Within r2SCAN+rVV10, from the Fermi surface, CaAg6Ge2 in P-3m1 is found to have a directionally averaged Drude plasma energy of 4.64 eV.
Within r2SCAN, from the Fermi surface, Ti4ZnIn3 in P4/mmm is found to have a directionally averaged Drude plasma energy of 3.48 eV.
Cu3Au2 in I4/mmm was studied in r2SCAN+rVV10, from the Fermi surface, where its directionally averaged Drude plasma energy equals 8.18 eV.
Within r2SCAN, from the Fermi surface, Y3C2 in P-3m1 is found to have a directionally averaged Drude plasma energy of 2.15 eV.
Mo2C in Pn-3m was studied in r2SCAN, from the Fermi surface, where its directionally averaged Drude plasma energy equals 5.02 eV.
K2SnNb3O9 in P3m1 was studied in r2SCAN, from the Fermi surface, where its directionally averaged Drude plasma energy equals 3.11 eV.
Within r2SCAN, from the Fermi surface, Hf2V2C3 in C2/m is found to have a directionally averaged Drude plasma energy of 3.32 eV.
Within r2SCAN, from the Fermi surface, MnIr2 in Cm is found to have a directionally averaged Drude plasma energy of 3.51 eV.
Ga2SnBi2 in I4/mmm was studied in r2SCAN+rVV10, from the Fermi surface, where its directionally averaged Drude plasma energy equals 7.65 eV.
Sr3Pd2 in I4/mmm was studied in r2SCAN+rVV10, from the Fermi surface, where its directionally averaged Drude plasma energy equals 3.30 eV.